{"formula": "tetragonal Mg₃AuAg₂", "sg": "P4/mmm", "xc": "AM05", "cell volume [Å³]": 105.4, "number of atoms in the cell": 6}
{"formula": "monoclinic ZrPtS₂Se₂", "sg": "Pm", "xc": "PBE+D3(BJ)", "cell volume [Å³]": 125.5, "number of atoms in the cell": 6}
{"formula": "RuAsSe", "sg": "P21/c", "xc": "r2SCAN+rVV10", "cell volume (Z = 4) [Å³]": 209.9}
{"formula": "PtNi5Al2", "sg": "R-3m", "xc": "MACE-MPA-0 (machine-learned potential)", "cell volume (hexagonal axes) [Å³]": 290.4, "number of atoms in the cell": 24}